ordered SrZr0.75Ti0.25O3 (P-1), La substituting for Sr, 2i site at (0.5, 0.98, 0.74), under the growth conditions most favorable for the defect by r²SCAN with HSE06 band edges (remark: further charges may be stable) → defect formation energy at mid-gap -1.38 eV
ScCoNi (Imma) by DFT (r2SCAN) → (ρλ)_max (worst transport axis) 16.9 ×10⁻¹⁶ Ω m², current spin polarisation P 23 %
Mg2InSbN4 (Pmn2_1) by DD-r²SCANH with spin-orbit coupling → offset of the lowest direct gap above the band gap computed with DD-r²SCANH 0.00 eV
Ba2Au3ZnSn4 (P-4m2) by DFT (r2SCAN) → wavelength of the dip in reflectivity 520 nm, dip reflectance 49 %
CaAu3Si (P4/nmm) by DFT (r2SCAN) → zz component of the Ca electric-field-gradient tensor in its principal axis system 0.81 ×10²¹ V/m², asymmetry parameter of the electric field gradient at Ca 0.00, abs(CQ) for Ca 0.798 MHz, highest Ca NQR frequency 0.171 MHz, asymmetry parameter of the electric field gradient at Si 0.00
Sr2CoTaO6 (Fm-3m), absolute temperature 600 K by r²SCAN+U → isochoric volumetric heat capacity 3.28 MJ/(m³ K)
ordered ScZr0.5Ti0.5N2 (P2/m) by DFT (r2SCAN) → bulk modulus B 243 GPa
Zr4Pt2N (Fd-3m) by r²SCAN, from the Fermi surface → mean plasma frequency 1.03 eV
Ni2PtAl3 (Cmmm), on the lattice of Ru2PtAl3 by hybrid DFT (HSE06) → electronic DOS in a window of about ±0.2 eV centered on the Fermi energy 0.312 states/eV per atom
Re3Pd (P6_3/mmc) by DFT (r2SCAN) → interband ε2 averaged over 800–2500 nm 42
BaSr2S3 (P-3m1), absolute temperature 300 K by r²SCAN+rVV10 → κL along a 5.9 W m-1 K-1, phonon thermal conductivity along b 5.9 W m-1 K-1, lattice thermal conductivity along the c axis 5.8 W m-1 K-1
glassy Si48N47H5 (ρ = 2.860 g/cm³) by r²SCAN+rVV10 (remark: a learned potential made the glass) → site-averaged H Born charge -0.50 e, site-averaged N Born charge -2.73 e, site-averaged Si Born charge 2.72 e
Y2NpN4 (Pbam) by r²SCAN shifted to the HSE06 gap → calculated onset energy in excess of the band gap Eg 0.71 eV, lowest photon energy with direct absorption coefficient α_dir ≥ 10 μm⁻¹ 3.50 eV, optical absorption coefficient for vertical transitions at a wavelength of 589 nm 0.00 per μm, η_max of an ideal 0.5 μm thick solar cell (direct transitions only) 5.2 %
NaBa4B3N6 (Im-3m), electrons by r²SCAN+SOC → thermoelectric power (TEP) at 600 K with doping of 1e+18 per cubic centimetre -635 μV/K, thermoelectric power (TEP) at 600 K with doping of 1e+19 per cubic centimetre -438 μV/K, thermoelectric power (TEP) at 600 K with doping of 1e+20 per cubic centimetre -253 μV/K, thermoelectric power (TEP) at 600 K with doping of 1e+21 per cubic centimetre -110 μV/K
Zr9Mo4Fe (P6_3/mmc) by DFT (r2SCAN) → bulk modulus B 121 GPa
Rb2KPbCl6 (P2_1/c) by r²SCAN+rVV10 → magnetic moment per atom 0.00 μB/atom